Nb10Sn3Ge3 in Fmm2, orthorhombic; r2SCAN meta-GGA; convex hull distance ΔE_hull 11 meV atom⁻¹; cohesive energy 5.73 eV/atom; DOS at EF 0.49 per eV per atom; unrenormalized Sommerfeld coefficient γ0 18.6 mJ/(mol K²); ρ_calc 8.70 g/cc; SOC-corrected formation energy -0.375 eV/atom
IrPdIn2 in Fm-3m, cubic; r2SCAN meta-GGA; convex hull distance ΔE_hull 59 meV atom⁻¹; cohesive energy 4.35 eV/atom; DOS at EF 0.47 per eV per atom; unrenormalized Sommerfeld coefficient γ0 4.44 mJ/(mol K²); ρ_calc 12.8 g/cc; SOC-corrected formation energy -0.327 eV/atom
V2Pt3Zn in P4/mmm, +1.5% uniaxial strain along [001]; PBEsol+DMFT; electronic specific heat coefficient Cel/T 11.646 mJ/(mol K²)
MgCu4In in F-43m, cubic; GGA-PBEsol; softest optical mode frequency at q = 0 (negative if unstable) 95.37 1/cm; isotropically averaged linear thermal expansion coefficient (TEC) at 300 K 16.36 10⁻⁶/K; thermodynamic Grüneisen parameter γth at 300 K 2.005; constant-pressure heat capacity at 300 K 147.84 J/(mol K); S(298.15 K) 209.28 J/(mol K)
Sr3LaMnCrO8 in Amm2, orthorhombic; r2SCAN+U; heat capacity at constant volume (50 K) 43 J/(mol K); heat capacity at constant volume (100 K) 126 J/(mol K); heat capacity at constant volume (200 K) 232 J/(mol K); heat capacity at constant volume (298 K) 283 J/(mol K); heat capacity at constant volume (600 K) 329 J/(mol K); heat capacity at constant volume (1000 K) 342 J/(mol K)
LaAsTe in Pnma, orthorhombic; r2SCAN+rVV10; heat capacity at constant volume (50 K) 32.7 J/(mol K); heat capacity at constant volume (100 K) 58.5 J/(mol K); heat capacity at constant volume (200 K) 70.2 J/(mol K); heat capacity at constant volume (298 K) 72.6 J/(mol K); heat capacity at constant volume (600 K) 74.4 J/(mol K); heat capacity at constant volume (1000 K) 74.7 J/(mol K)
TaPd2 in I4/mmm, (001) surface, 4.2 Å film; PBEsol+DMFT; electronic specific heat coefficient Cel/T 7.098 mJ/(mol K²)
Pd5Bi2 in C2/m, monoclinic; r2SCAN meta-GGA; convex hull distance ΔE_hull 0.0 meV atom⁻¹; cohesive energy 3.84 eV/atom; DOS at EF 0.40 per eV per atom; unrenormalized Sommerfeld coefficient γ0 6.51 mJ/(mol K²); ρ_calc 12.48 g/cc; SOC-corrected formation energy -0.196 eV/atom
Y2Rh3Si in R-3m, rhombohedral; r2SCAN meta-GGA; convex hull distance ΔE_hull 23 meV atom⁻¹; cohesive energy 5.87 eV/atom; DOS at EF 0.49 per eV per atom; unrenormalized Sommerfeld coefficient γ0 6.96 mJ/(mol K²); ρ_calc 8.28 g/cc
melt-quenched amorphous 40.8Ta2O5–59.2PbO (mol%); r2SCAN+rVV10 (remark: a learned potential made the glass); vibrational entropy S_vib at 300 K 3.07 k_B per atom; vibrational zero-point energy 61.4 meV atom⁻¹
Sc3CoAl in P63/mmc, hexagonal, on the lattice of Sc3CoIn; PBEsol+DMFT; electronic specific heat coefficient Cel/T 12.265 mJ/(mol K²)
Ni2GaSbO6 in R3; r2SCAN+U; heat capacity at constant volume (50 K) 16 J/(mol K); heat capacity at constant volume (100 K) 63 J/(mol K); heat capacity at constant volume (200 K) 143 J/(mol K); heat capacity at constant volume (298 K) 187 J/(mol K); heat capacity at constant volume (600 K) 230 J/(mol K); heat capacity at constant volume (1000 K) 242 J/(mol K)
Mo2Sn3Te10 in C2/m, monoclinic; PBEsol+DMFT; electronic specific heat coefficient Cel/T 25.76 mJ/(mol K²)
CaFe2Al3 in P4/mmm, tetragonal; PBEsol+DMFT; electronic specific heat coefficient Cel/T 58.776 mJ/(mol K²)
Ti2Co3Ge in P63/mmc, hexagonal; PBEsol+DMFT; electronic specific heat coefficient Cel/T 15.576 mJ/(mol K²)
antiperovskite Co3SnC in Pm-3m, cubic; r2SCAN meta-GGA; convex hull distance ΔE_hull 148 meV atom⁻¹; cohesive energy 4.86 eV/atom; DOS at EF 0.33 per eV per atom; unrenormalized Sommerfeld coefficient γ0 3.90 mJ/(mol K²); ρ_calc 9.13 g/cc; SOC-corrected formation energy 0.149 eV/atom